Simulation summary

PBEsol predicts that Ge<sub>2</sub>Sn<sub>2</sub>S<sub>3</sub>Se [R3m] has a unit-cell volume (hexagonal axes) of 530.2 Å³, a number of atoms in the cell of 24 and a volume per atom of 22.09 Å³. r2SCAN+rVV10 gives Ba<sub>2</sub>AgAuSb<sub>2</sub> [P-6m2] a unit cell volume (Z = 1) of 185.3 Å³. PBE predicts that cuprous chromite (CuCrO<sub>2</sub>) [C2/m] has a volume of the conventional unit cell of 88.27 Å³ and a number of formula units Z of 2. r2SCAN+D3(BJ) gives C8H5FN2O6 [P-1] a cell volume V (Z = 2) of 449.4 Å³ and a volume per atom of 10.21 Å³. r2SCAN+U predicts that RbCrMoF<sub>6</sub> [C2/c] has a unit cell volume (36 atoms) of 656.6 Å³. r2SCAN gives Y<sub>2</sub>TiGe<sub>2</sub> [P4/mbm] a unit cell volume (10 atoms) of 219.0 Å³ and a volume per atom of 21.90 Å³. PET-OMat-S (machine-learned potential) predicts that CrCo<sub>5</sub> [P-62m] has a unit cell volume (Z = 1) of 64.79 Å³ and a volume per atom of 10.80 Å³. BLYP predicts that C54 TiSi2 [Fddd] has a cell volume V (24 atoms) of 363.3 Å³. PBEsol+D3(BJ) predicts that BaMgO2 [P3121] has a unit cell volume (Z = 3) of 195.1 Å³. PBEsol predicts that Mn3Sn [Fm-3m] (remark: not the ground state) has a cell volume V of 218.6 Å³ and a number of atoms in the cell of 16. SevenNet-0+D3(BJ) (machine-learned potential) predicts that Al<sub>4</sub>SnSiO<sub>10</sub> [Amm2] has a volume of the conventional unit cell of 326.8 Å³ and a number of atoms in the cell of 32. r2SCAN gives SrNiSi [P-6m2] a cell volume V (Z = 1) of 64.50 Å³. PBEsol gives PbCdZrTe4 [R3m] a volume of the unit cell (hexagonal axes, Z = 3) of 634.8 Å³. r2SCAN predicts that Dy<sub>6</sub>InS<sub>4</sub> [Cmcm] has a unit-cell volume (Z = 4) of 1025 Å³. HSE06+D3 predicts that spinel MnV<sub>2</sub>O<sub>4</sub> (remark: D3 may have made this false) has a conventional cell volume (Z = 8) of 599.8 Å³. PBEsol gives Nb<sub>3</sub>MoCo<sub>3</sub>Al [P-6m2] a conventional cell volume (Z = 1) of 113.3 Å³. r2SCAN predicts that Ag<sub>2</sub>Zn<sub>2</sub>InGaS<sub>6</sub> [P1] has a volume of the conventional unit cell (12 atoms) of 261.4 Å³ and a volume per atom of 21.78 Å³. PBEsol predicts that RuPtPdNi [Pmmm] has a conventional cell volume (Z = 1) of 53.49 Å³ and a volume per atom of 13.37 Å³. r2SCAN predicts that Sc<sub>4</sub>C<sub>2</sub>SSe [P-6m2] has a unit cell volume (8 atoms) of 126.8 Å³. PBE predicts that Tm<sub>2</sub>Mn<sub>9</sub>Co<sub>3</sub>As<sub>7</sub> [Pm] has a cell volume V (Z = 1) of 302.4 Å³. HSE06 gives Sn3Si2 [R3m] a unit cell volume (hexagonal axes) of 857.5 Å³, a number of atoms in the cell of 30 and a volume per atom of 28.58 Å³. BEEF-vdW predicts that hexagonal close-packed technetium has a volume of the unit cell (2 atoms) of 29.08 Å³ and a volume per atom of 14.54 Å³. PBEsol gives Cs<sub>2</sub>K<sub>2</sub>Zn<sub>4</sub>Sb<sub>3</sub>P [Cm] a volume of the conventional unit cell of 746.2 Å³ and a number of atoms in the cell of 24. r2SCAN predicts that TiNbMoB<sub>6</sub> [Cm] has a cell volume of 158.6 Å³ and a number of atoms in the cell of 18. r2SCAN gives InB<sub>3</sub>Sb<sub>2</sub>As<sub>2</sub> [R3m] a cell volume V (hexagonal axes) of 463.9 Å³ and a number of formula units Z of 3. r2SCAN+rVV10 gives HgAs2Cl6 [C2/c] a cell volume (Z = 4) of 1026 Å³ and a volume per atom of 28.50 Å³. PBEsol+D3(BJ) gives Sb2Se2Te [R-3m] a unit cell volume (hexagonal axes) of 396.0 Å³ and a number of formula units Z of 3. PET-MAD-S 1.6 (machine-learned potential) predicts that zinc sulfate (ZnSO<sub>4</sub>) [Pnma] has a unit cell volume of 274.0 Å³, a number of formula units Z of 4 and a volume per atom of 11.42 Å³. PBE+D3(BJ) gives HfPtS<sub>2</sub>Se<sub>2</sub> [P2/m] a cell volume of 128.5 Å³ and a number of formula units Z of 1. PBEsol gives PdPt<sub>3</sub>Ni<sub>4</sub>Ge<sub>2</sub>Ti<sub>2</sub> [I4mm] a cell volume V of 330.1 Å³, a number of atoms in the cell of 24 and a volume per atom of 13.75 Å³. r2SCAN gives SnSi<sub>3</sub>Ge<sub>4</sub> [Amm2] a unit cell volume of 368.1 Å³ and a number of formula units Z of 2. r2SCAN gives TaAl2 [Pnma] a cell volume of 191.9 Å³ and a number of atoms in the cell of 12.